{"formula": "La5Y3O12", "sg": "P1", "case": "(103) surface", "xc": "DFT (r2SCAN)", "surface formation energy [J m⁻²]": 1.02}
{"formula": "Sc3ZnO(211) surface", "sg": "Pm-3m", "xc": "DFT (PBEsol)", "surface formation energy [J m⁻²]": 1.73}
{"formula": "La4ZnIn3(110) surface", "sg": "P4/mmm", "case": "terminated by La4ZnIn3 over La4ZnIn3", "xc": "DFT (r2SCAN)", "surface formation energy [J m⁻²]": 0.80}
{"formula": "CdSc2S4", "sg": "Fd-3m", "case": "(311) surface", "xc": "DFT (r2SCAN)", "surface formation energy [J m⁻²]": 0.74}
{"formula": "L21 Co2TiSn(221) surface", "xc": "DFT (r2SCAN)", "surface formation energy [J m⁻²]": 2.28}
{"formula": "CaPd3O4(111) surface", "sg": "Pm-3n", "xc": "DFT (r2SCAN)", "surface formation energy [J m⁻²]": 1.58}
{"formula": "AlTi6O3", "sg": "P63/mmc", "case": "(10-12) surface", "xc": "DFT (PBEsol)", "surface formation energy [J m⁻²]": 2.09}
{"formula": "K3Tb(PO4)2(10-2) surface", "sg": "P21/m", "xc": "DFT (r2SCAN)", "surface formation energy [J m⁻²]": 0.53}
{"formula": "Sb4TeSe5", "sg": "P21/c", "case": "(001) surface", "xc": "r2SCAN+rVV10", "surface formation energy [J m⁻²]": 0.19}
{"formula": "zinc-blende CdSe", "sg": "F-43m", "case": "(331) surface", "xc": "r2SCAN+rVV10", "remark": "may be polar", "surface formation energy [J m⁻²]": 0.64}
{"formula": "FeSbTe(100) surface", "sg": "P21/c", "xc": "DFT (r2SCAN)", "surface formation energy [J m⁻²]": 0.46}
{"formula": "SiSe(111) surface", "sg": "Cmc21", "xc": "r2SCAN+D4", "remark": "perhaps lowered by a distortion", "surface formation energy [J m⁻²]": 0.55}
{"formula": "ordered In0.25Ga0.75As0.25Sb0.75(11-20) surface", "sg": "R3m", "case": "d_slab = 10.8 Å", "xc": "PET-OMat-S (machine-learned potential)", "surface formation energy [J m⁻²]": 0.35}
{"formula": "Nb4CrC4(001) surface", "sg": "I4/m", "case": "spin-restricted", "xc": "DFT (PBEsol)", "surface formation energy [J m⁻²]": 2.15}
{"formula": "Sr3Al2Sn2", "sg": "Immm", "case": "(100) surface, 8.9 Å film", "xc": "DFT (PBEsol)", "surface formation energy [J m⁻²]": 0.89}
{"formula": "Sb3Se4(20-1) surface", "sg": "C2/m", "case": "terminated by Se over Sb, Se and Sb", "xc": "r2SCAN+rVV10", "surface formation energy [J m⁻²]": 0.27}
{"formula": "CdInSbTe", "sg": "R3m", "case": "(01-15) surface", "xc": "r2SCAN+rVV10", "remark": "may be polar", "surface formation energy [J m⁻²]": 0.60}
{"formula": "ordered BaSe0.8S0.2(010) surface", "sg": "Immm", "case": "terminated by Ba5Se4S over Ba5Se4S", "xc": "r2SCAN+rVV10", "surface formation energy [J m⁻²]": 0.44}
{"formula": "YZrSb(001) surface", "sg": "I4/mmm", "case": "terminated by Y over Sb", "xc": "r2SCAN+rVV10", "surface formation energy [J m⁻²]": 1.05}
{"formula": "BaNb2O3(PO4)2(01-114) surface", "sg": "R-3c", "case": "terminated by O over a half layer of O and O", "xc": "DFT (r2SCAN)", "surface formation energy [J m⁻²]": 0.76}
{"formula": "LiPdGaF6(10-10) surface", "sg": "P-31c", "case": "terminated by a half layer of Pd2F4 over LiGaF4", "xc": "DFT (r2SCAN)", "surface formation energy [J m⁻²]": 0.77}
{"formula": "YPd5P(113) surface", "sg": "P4/mmm", "xc": "DFT (r2SCAN)", "surface formation energy [J m⁻²]": 1.41}
{"formula": "HoPdGa(101) surface", "sg": "Pnma", "case": "terminated by HoPd over Ho", "xc": "DFT (r2SCAN)", "surface formation energy [J m⁻²]": 1.21}
{"formula": "CaPdPb(210) surface", "sg": "Pnma", "xc": "r2SCAN+rVV10", "surface formation energy [J m⁻²]": 0.90}
{"formula": "Pd8Ga2Te(101) surface", "sg": "P4/mmm", "xc": "DFT (r2SCAN)", "surface formation energy [J m⁻²]": 1.22}
{"formula": "HfCrP", "sg": "Pnma", "case": "(210) surface", "xc": "DFT (r2SCAN)", "surface formation energy [J m⁻²]": 1.76}
{"formula": "TlGeSbBr6(11-20) surface", "sg": "P312", "case": "d_slab = 14.3 Å", "xc": "N12", "remark": "doubtful: it includes the strain energy of another functional's geometry", "surface formation energy [J m⁻²]": 0.02}
{"formula": "RbNbS3(010) surface", "sg": "Cmc21", "case": "d_slab = 18.2 Å", "xc": "optB88-vdW", "remark": "doubtful: it includes the strain energy of another functional's geometry", "surface formation energy [J m⁻²]": 0.31}
{"formula": "Fe8Co2Ga(601) surface", "sg": "C2/m", "xc": "DFT (r2SCAN)", "surface formation energy [J m⁻²]": 2.42}
{"formula": "Sc5AsTe5(101) surface", "sg": "C2/m", "xc": "DFT (r2SCAN)", "surface formation energy [J m⁻²]": 0.45}
{"formula": "NaPtGa2(011) surface", "sg": "Pnma", "xc": "r2SCAN+rVV10", "surface formation energy [J m⁻²]": 0.93}
{"formula": "BiSb2Te4(10-11) surface", "sg": "R-3m", "case": "terminated by Te over Sb, Te and Bi", "xc": "r2SCAN+rVV10", "surface formation energy [J m⁻²]": 0.37}